r²SCAN run on Al₂N₂O₂Si (space group P2₁/m) finished: unit cell volume = 154.6 Å³, number of atoms in the cell = 14
PET-MAD-S 1.6 (machine-learned potential) run on Co3S4 (space group Fd-3m) finished: volume of the conventional unit cell (Z = 8) = 788.8 Å³
r2SCAN+rVV10 run on manganese(II) iodide (space group P4₂/nmc) finished: unit cell volume (Z = 2) = 228.0 Å³, volume per atom = 38.00 Å³
MACE-MPA-0 (machine-learned potential) run on ZrAgZnIn (space group Cmm2) finished: unit cell volume = 153.8 Å³, number of atoms in the cell = 8
GGA-PBEsol run on I₆K₂LiY (space group Fm-3m) finished: cell volume (Z = 4) = 1604 Å³
r²SCAN run on CoCu₃ (space group R-3m) finished: unit cell volume (hexagonal axes, Z = 3) = 137.9 Å³
MACE-MPA-0 (machine-learned potential) run on cubic perovskite cesium calcium chloride (space group Pm-3m) finished: unit-cell volume = 164.1 Å³, number of formula units Z = 1, volume per atom = 32.83 Å³
PET-OMAD-S (machine-learned potential) run on Cd₅S₃Se₂ (space group I-4m2) finished: conventional cell volume = 520.9 Å³, number of formula units Z = 2
GGA-PBEsol run on Al₂GaN₅Tl₂ (space group I-4m2) finished: unit cell volume = 261.3 Å³, number of atoms in the cell = 20
GGA-PBEsol run on RuTa₅ (space group C2/m) finished: cell volume = 201.8 Å³, number of atoms in the cell = 12, volume per atom = 16.82 Å³
r²SCAN run on Al₆As₃P₂Sb (space group Cm) finished: cell volume V (Z = 2) = 552.7 Å³
HSEsol run on MoV (space group Cmmm) finished: cell volume = 55.51 Å³, number of atoms in the cell = 4, volume per atom = 13.88 Å³
r²SCAN run on Zr2RuPtSb2 (space group Pmc21) finished: conventional cell volume = 232.6 Å³, number of atoms in the cell = 12
r²SCAN run on Ge₉Sn (space group Imm2) finished: unit cell volume = 479.2 Å³, number of formula units Z = 2
HSE run on ordered Mg₀.₅Cd₀.₅Te (space group P-4m2) finished: volume of the unit cell = 137.9 Å³, number of atoms in the cell = 4, volume per atom = 34.48 Å³
GGA-PBE run on N₃Nb₂Ta (space group I4/mmm) finished: unit cell volume = 129.7 Å³, number of formula units Z = 2
revPBE run on fcc copper finished: unit cell volume (4 atoms) = 49.00 Å³, volume per atom = 12.25 Å³
r²SCAN run on ordered Zr₀.₅Ti₀.₅Se (space group P-6m2) finished: cell volume V (4 atoms) = 74.60 Å³
rev-vdW-DF2 run on Al₂LaMgPt₂ (space group P-3m1) finished: unit cell volume (6 atoms) = 119.4 Å³
LDA run on tin ditelluride (space group P6₃mc) finished: unit cell volume = 176.3 Å³, number of formula units Z = 2
GGA-PBEsol run on CaTeO4 (space group P2/c) finished: cell volume (Z = 2) = 157.5 Å³
MACE-MPA-0 (machine-learned potential) run on MoWB (space group P4/mbm) finished: unit-cell volume = 146.5 Å³, number of formula units Z = 4
r²SCAN run on CsO₁₉P₅Ti₃ (space group Cm) finished: volume of the conventional unit cell = 812.0 Å³, number of atoms in the cell = 56, volume per atom = 14.50 Å³
HSE run on La6InGe2 (space group P-62m) finished: volume of the conventional unit cell (9 atoms) = 279.6 Å³, volume per atom = 31.07 Å³